Computed values

## barium calcium zinc germanide BaCaZn₂Ge₂ in P-3m1
r²SCAN results
electric field gradient Vzz at Ba: -5.94 ×10²¹ V/m²
EFG asymmetry parameter η at the Ba site: 0.00
magnitude of e²qQ/h at the Ba site: 33.9 MHz
highest Ba NQR frequency: 16.9 MHz
electric field gradient Vzz at Ca: 0.08 ×10²¹ V/m²
EFG asymmetry parameter η at the Ca site: 0.00